Calculations on tetragonal LaAlGe in I41md with HSE06 + spin-orbit coupling yield a undoped conductivity over relaxation time (300 K) of 35 ×10¹⁸ per Ω m s, a undoped conductivity over relaxation time (600 K) of 48 ×10¹⁸ per Ω m s and a undoped conductivity over relaxation time (900 K) of 66 ×10¹⁸ per Ω m s.